Computed values

compound & space group & method & real relative permittivity (n² − k²) at 633 nm & imaginary part of the dielectric function at 633 nm \\
\hline
trigonal LaMg2Sb2 & P-3m1 & r²SCAN+rVV10 & 11 & 4.6 \\
GaNb2S4 & Imm2 & r²SCAN & 14 & 2.5 \\
tetragonal ScHf2Zr5 & I4/mmm & r²SCAN & -5.7 & 17 \\
orthorhombic Zr7As2P2 & Imm2 & r²SCAN & 0.69 & 17 \\
CaAuGa & Pnma & r²SCAN & 0.37 & 15 \\
Ta2Nb5Sn & I4/mmm & r²SCAN & -8.2 & 20 \\
Sc4Zn2Al5 & P2/m & r²SCAN & -1.4 & 17 \\
orthorhombic Ba3InGaGe2 & Imm2 & r²SCAN & 9.2 & 15 \\
Pr2Ni2In & P4/mbm & r²SCAN & -1.8 & 20 \\
hexagonal Nb4ZnGaC2 & P-6m2 & r²SCAN & 4.0 & 15 \\
Sr2Pt5Si4 & Fmmm & r²SCAN & -2.2 & 11 \\
rhombohedral SrAu4Zn2Al & R-3m & r²SCAN & -7.6 & 19 \\
Y3Sc & P63/mmc & r²SCAN & -0.02 & 20 \\
cubic ordered Hf0.5Zr0.5Nb2 & F-43m & r²SCAN & 5.2 & 34 \\
orthorhombic MgRu2Ge & Cmcm & r²SCAN & -3.1 & 20 \\
monoclinic Ba2Rh2Ga3 & C2/m & r²SCAN & -0.26 & 14 \\
D022 VAl3 & - & r²SCAN & 20 & 23 \\
tetragonal Ir4PdIn5 & P4/mmm & r²SCAN & 0.03 & 12 \\
hexagonal GeTaS2 & P63/mmc & r²SCAN & 9.2 & 13 \\
tetragonal ordered ScIn0.75Ga0.25 & P4/mmm & r²SCAN & 4.8 & 17 \\
La2Pd4Sn3Bi & P-4m2 & r²SCAN & -4.7 & 13 \\
tetragonal BaSc2As2O & P4/mmm & r²SCAN & 8.7 & 5.2 \\
cubic ZrMoMn4 & F-43m & r²SCAN & 2.7 & 26 \\
tetragonal Pt3AgGa2 & P4/mmm & r²SCAN & -3.0 & 14 \\
Au5Zn2 & Ibam & r²SCAN & -15 & 12 \\
hexagonal BaAgBi & P-6m2 & r²SCAN+rVV10 & 16 & 26 \\
rhombohedral LaMg2Au2Ge2 & R-3m & r²SCAN & 7.5 & 19 \\
trigonal Ru2Pt & P-3m1 & r²SCAN & -37 & 40 \\
BaMgAs2 & Fmm2 & r²SCAN+rVV10 & 7.4 & 2.9 \\
tetragonal Y5Pd4Al & P4/mmm & r²SCAN & -2.6 & 12 \\
Mg4Ag15In & P4/mmm & r²SCAN & -15 & 2.9 \\
monoclinic MgAgAu2Zn & P21/m & r²SCAN & -17 & 13 \\